At the DFT-r2SCAN level, monoclinic ScPt2Al2 (P21/m) shows an energy of formation of -1.12 eV per atom.
At the r²SCAN+rVV10 level, orthorhombic Mo2SSe3 (Pmn21) shows an energy of formation of -0.71 eV per atom.
According to DFT-r2SCAN, trigonal ScHf3C2Se2 (P3m1) has an energy of formation of -1.33 eV per atom.
According to r²SCAN+rVV10, KMnPu2Se4 (Cmcm) has an energy of formation of -1.62 eV per atom.
At the PBE+D3 level, L12 ZrRh3 (Pm-3m) shows an energy of formation of -0.71 eV per atom.
At the DFT-r2SCAN level, Ga6AsSb5 (C222) shows an energy of formation of -0.26 eV per atom.
According to r²SCAN+rVV10, Sn3Bi (P4/mmm) has an energy of formation of 0.10 eV per atom.
According to DFT-r2SCAN, hexagonal LaPtIn (P-62m) has an energy of formation of -1.11 eV per atom.